{"compound": "CuGaC2O6", "space_group": "R-3", "method": "MACE-MPA-0 (machine-learned potential)", "volume of the conventional unit cell (hexagonal axes) [Å³]": 302.4, "number of atoms in the cell": 30}
{"compound": "K4CuO4", "space_group": "Cm", "method": "r²SCAN", "cell volume (18 atoms) [Å³]": 318.8}
{"compound": "CuAl3", "space_group": "I4/mmm", "method": "PBE", "conventional cell volume [Å³]": 122.0, "number of formula units Z": 2, "volume per atom [Å³]": 15.25}
{"compound": "La2ZnAs4", "space_group": "P-4m2", "method": "PET-MAD-S 1.6 (machine-learned potential)", "volume of the conventional unit cell (7 atoms) [Å³]": 166.8, "volume per atom [Å³]": 23.83}
{"compound": "Ag3In2Ge", "space_group": "P6/mmm", "method": "r²SCAN", "unit cell volume (6 atoms) [Å³]": 132.9}
{"compound": "HfTa2VS8", "space_group": "P2/m", "method": "rVV10", "volume of the conventional unit cell [Å³]": 243.9, "number of formula units Z": 1}
{"compound": "In2AlSb3", "space_group": "P3m1", "method": "r²SCAN", "unit cell volume [Å³]": 198.3, "number of atoms in the cell": 6, "volume per atom [Å³]": 33.05}
{"compound": "rutile SnO2", "space_group": "P42/mnm", "method": "PBE", "volume of the unit cell (6 atoms) [Å³]": 75.92}
{"compound": "Ni2PdPt3Sb6", "space_group": "R-3", "method": "OFR2", "cell volume V (hexagonal axes, 36 atoms) [Å³]": 696.5, "volume per atom [Å³]": 19.35}
{"compound": "WMn2Ge", "space_group": "P4/mmm", "method": "WC", "volume of the unit cell (4 atoms) [Å³]": 50.15}
{"compound": "Ge4SSeTe2", "space_group": "P2/m", "method": "PET-OMat-S (machine-learned potential)", "volume of the unit cell [Å³]": 194.0, "number of formula units Z": 1, "volume per atom [Å³]": 24.25}
{"compound": "Cs2InAs", "space_group": "Amm2", "method": "SCAN+rVV10", "unit cell volume (8 atoms) [Å³]": 342.4, "volume per atom [Å³]": 42.81}
{"compound": "Li2UN2", "space_group": "P-3m1", "method": "r²SCAN", "unit cell volume (5 atoms) [Å³]": 58.65}
{"compound": "MgAs4O8", "space_group": "P-1", "method": "MACE-MPA-0 (machine-learned potential)", "remark": "doubtful: a label or description may not fit the structure that was computed", "volume of the conventional unit cell (13 atoms) [Å³]": 197.3}
{"compound": "Hf3InN", "space_group": "Cmcm", "method": "PBEsol", "conventional cell volume [Å³]": 347.0, "number of formula units Z": 4}
{"compound": "Ni2Fe3F10", "space_group": "C2/m", "method": "r2SCAN+U", "volume of the conventional unit cell (Z = 2) [Å³]": 363.6}